Simulation summary

We ran derived from G0W0@r2SCAN on Li2Cd3SiSb4 [I-42m] (start: r²SCAN) and found that its distance of the one-shot GW band gap from 0.8 eV is 0.02 eV.